Simulation summary

PET-OMAD-S+D3(BJ) (machine-learned potential) run on Sn2GeSe6 [P-31m] (remark: doubtful: it relaxed to a cell whose proportions differ from the given one's by over 8%) finished: conventional cell volume (Z = 1) = 202.2 Å³